Computed values

According to PBEsol, Co5Fe2Ga (P4/mmm) has a formation energy per atom of -0.07 eV per atom.
At the HSE06 level, As2CaFeO7 (P21/c) shows a largest sphere-integrated Fe moment magnitude of 3.39 μ_B.
At the r²SCAN+rVV10 level, C36H34N2 (P-1) shows a formation energy per atom of -0.02 eV per atom.
At the r2SCAN level, InO9Ta3 (Pnma) shows a CBM effective mass of 1.50 m_0.
According to r²SCAN+SOC, a (001) slab of IrRh2 (I41/amd) (slab thickness = 17.1 Å) (remark: doubtful: it includes the strain energy of another functional's geometry) has a γ_surf of 2.97 J/m2.
According to r²SCAN+rVV10, the Re(0001)–Ta-ended Ta2B(001) interface has a reversible work per unit area to separate the interface into two free surfaces of 5.48 J/m2, a work of adhesion Wad (at most 2γ_metal) of 5.48 J/m2, a contact angle of 45 ° and an interfacial distance of 2.29 Å.
At the r2SCAN level, Heusler GaHfNi2 shows a bulk modulus B of 176 GPa.
According to r2SCAN, Cu2La6Sn7 (C2/m) has a shear modulus G of 32.2 GPa, an elastic modulus of 82.4 GPa, a negative ratio of transverse to axial strain of 0.28, a density ρ of 6.98 g/cm^3, a K of 61.6 GPa and an elastic anisotropy (universal index) of 1.0.
At the r²SCAN+rVV10 level, the HoTl(110) (Pm-3m)/BaWO4(101) (I41/a) interface (remark: this method failed a lab check: work of separation) shows a work per unit area to separate the interface into two free surfaces of 0.850 J/m2.
At the HSE06 level, HfIrBeGa (F-43m) shows a magnetic moment of 0.00 μB per atom.
According to r2SCAN, FeIr4Al5 (P4/mmm) has a CIELAB lightness of 73, a color coordinate a* of -1, a b* of 5 and a CIELAB chroma C* of 5.
According to r²SCAN+rVV10, K2N2Se (C2/c) has a me* at 10° from [10−1] of 1.2 m_0, an electron mass parallel to the b-axis of 1.6 m_0 and a me* at 10° from [101] of 1.6 m_0.
According to r2SCAN, a (10-10) slab of NTi3 (R-3c) (NTi3-terminated, with NTi3 beneath) has a tensile surface stress τ averaged over in-plane directions of 1.8 N/m.
At the r2SCAN level, LaAuSi (P-6m2) shows an average volume per atom of 23.4 Å3/atom.
At the r2SCAN level, AuBaPZn2 (I4mm) shows a reflectance (λ = 450 nm) of 44 %, a reflectance (λ = 550 nm) of 42 %, a reflectance (λ = 633 nm) of 42 % and a reflectance (λ = 650 nm) of 41 %.
According to r²SCAN+rVV10, Cs2ScBr5 (I4mm) has a Sc quadrupolar coupling constant CQ (absolute value) of 17.3 MHz and a max. NQR freq. (Sc) of 3.72 MHz.
At the BEEF-vdW level, Au2CuY (I4/mmm) (using the YPtAu2 cell parameters) shows an average DOS within approximately ±0.2 eV of the Fermi level of 0.519 states/eV per atom and a mean carrier speed at the Fermi energy of 5.056 10⁵ m/s.
According to HSE06 with spin–orbit coupling, valence-band holes in BaNbO6SrY (P-1) has a Seebeck coefficient at 300 K and a carrier concentration of 1e+18 cm⁻³ of 779 μV/K, a Seebeck coefficient at 300 K and a carrier concentration of 1e+19 cm⁻³ of 580 μV/K, a Seebeck coefficient at 300 K and a carrier concentration of 1e+20 cm⁻³ of 383 μV/K and a Seebeck coefficient at 300 K and a carrier concentration of 1e+21 cm⁻³ of 194 μV/K.
At the r²SCAN+U level, BiCa2MnO6 (Cmc21) shows a mean Mn spin magnetic moment including the spin polarization it induces of 2 μ_B.
According to r2SCAN, Pd2Rh (Immm) has an interband ε2 at 0.5 eV of 78, an interband ε2 at 0.75 eV of 78, an interband ε2 at 1 eV of 80, an interband ε2 at 1.25 eV of 51, an interband ε2 at 1.5 eV of 38 and an interband ε2 at 2 eV of 24.
According to PBEsol, N2TaV (Pmm2) has a bulk modulus B of 348 GPa.
According to r2SCAN, Mg6CdZnO8 (P4/mmm) has an electric field gradient Vzz at Cd of 8.13 ×10²¹ V/m², a quadrupole asymmetry parameter for cadmium of 0.00, an electric field gradient Vzz at Zn of -5.00 ×10²¹ V/m², a quadrupole asymmetry parameter for zinc of 0.00, a Zn quadrupolar coupling constant CQ (absolute value) of 14.8 MHz and a max. NQR freq. (Zn) of 4.43 MHz.
At the PBEsol level, AlRh4Sc2Zn (R-3m) shows a C33 of 288.6 GPa, a C44 of 75.98 GPa, a Hill-averaged Poisson ratio of 0.307, a longitudinal sound velocity vl (polycrystalline) of 5.754 km/s, a transverse sound velocity vt of the polycrystalline aggregate of 3.035 km/s and a Debye temperature (elastic) of 414.0 K.
At the PBEsol level, ordered AmAs0.25P0.75 (Pm-3m) shows a density ρ of 10.34 g/cm^3, a mean NN distance of 2.840 Å, an a of 5.679 Å, a P–neighbour distance averaged over the 6 closest atoms of 2.840 Å and an As–neighbour distance averaged over the 6 closest atoms of 2.840 Å.
At the r2SCAN level, InMnS7Y3 (P63) shows a one-dimensional r.m.s. amplitude of vibration of yttrium atoms at 298 K of 0.098 Å, a one-dimensional r.m.s. amplitude of vibration of manganese atoms at 298 K of 0.104 Å, a one-dimensional r.m.s. amplitude of vibration of indium atoms at 298 K of 0.100 Å and a one-dimensional r.m.s. amplitude of vibration of sulfur atoms at 298 K of 0.094 Å.
At the r²SCAN+rVV10 level, Ag2Br6CaLi (P-1) shows an Ag–Br nearest-neighbor distance of 2.66 Å, a Li–Br nearest-neighbor distance of 2.68 Å and a Ca–Br nearest-neighbor distance of 2.85 Å.
At the r2SCAN level, CaFe2Si3 (Cmcm) shows a magnetic moment of 0.00 μB per atom.
According to r²SCAN and HSE06, Gd7LuO12 (I212121) has a longitudinal piezoelectric e constant maximised over direction of 0.00 C/m², an effective d33 along the optimum direction of 0.0 pC/N, a max. shear d coefficient of 0.2 pC/N, a hydrostatic piezoelectric strain coefficient (magnitude) of 0.0 pC/N, a highest longitudinal piezoelectric coefficient g of 0.2 mV m/N and a max. coupling kt² of 0.0 %.
According to r2SCAN, KVO3 (Pbcm) has an ω_max of 1018 cm⁻¹, a frequency of the uppermost LO branch as q → 0 of 1018 cm⁻¹, an average phonon frequency of 354 cm⁻¹, a Debye temperature from the first moment of the phonon density of states of 679 K, a maximum phonon gap of 138 cm⁻¹ and a zero-point vibrational energy of 65.8 meV/atom.
According to rVV10, C10H8N2 (P21/c) (+3% [001] uniaxial strain, lateral dimensions fixed) has an energy difference ΔE with respect to the unstrained lattice of 0.373 meV/atom and an axial stress under uniaxial loading (tensile positive) of 0.380 GPa.
At the r2SCAN level, Ba6Ca2RuIr3O18 (Cm) shows an average phonon frequency of the Ba atoms of 82 cm⁻¹, an average phonon frequency of the Ca atoms of 271 cm⁻¹, an average phonon frequency of the Ru atoms of 248 cm⁻¹, an average phonon frequency of the Ir atoms of 195 cm⁻¹ and an average phonon frequency of the O atoms of 380 cm⁻¹.
According to r2SCAN, HfMoSn (I4mm) has a reflectance (λ = 450 nm) of 54 %, a reflectance (λ = 550 nm) of 54 %, a reflectance (λ = 633 nm) of 55 % and a reflectance (λ = 650 nm) of 54 %.